Q: What does a symmetry test for piezoelectricity give for Rb$_2$CaSnF$_6$ [R$\bar{3}$, rhombohedral]?
A: The largest harvesting figure e31,f²/ε is 0.0 GPa, the hydrostatic piezoelectric coefficient is 0.0 pC/N, the largest piezoelectric shear coefficient is 0.0 pC/N and the largest coupling of a shear thickness vibration is 0.0 %.

Q: What does a symmetry test for piezoelectricity give for Zn$_2$(NH$_2$)F$_3$ [Pnma, orthorhombic]?
A: The largest harvesting figure e31,f²/ε is 0.0 GPa, the hydrostatic piezoelectric coefficient is 0.0 pC/N, the largest piezoelectric shear coefficient is 0.0 pC/N and the largest coupling of a shear thickness vibration is 0.0 %.